Computed values

Crystal; Method; Remark; Allen-Feldman thermal conductivity (100 K) [W/(m K)]; Allen-Feldman thermal conductivity (150 K) [W/(m K)]; Allen-Feldman thermal conductivity (200 K) [W/(m K)]; Allen-Feldman thermal conductivity (250 K) [W/(m K)]; Allen-Feldman thermal conductivity (400 K) [W/(m K)]; Allen-Feldman thermal conductivity (500 K) [W/(m K)]
amorphous In0.66Si0.22Ge0.12Ox; r²SCAN+rVV10; "a learned potential made the glass; this method failed its lab check; its conductivities tend to be low"; 0.384; 0.491; 0.561; 0.609; 0.682; 0.705